formula; space group; case; method; mixing enthalpy [meV per atom]; Ω (regular solution model) [eV per shared site]; net spin moment ms [μB per atom]; ρ [g/cm³]; volume in excess of the Vegard's law prediction [%]
YSi0.5Ga0.5; Cmcm; substitutionally disordered alloy; r²SCAN; -15.6; -0.125; 0.00; 5.02; -0.1
Pb0.867Ru0.133Te; Fm-3m; random alloy; r²SCAN+rVV10; 43.9; 0.759; 0.00; 8.29; 0.6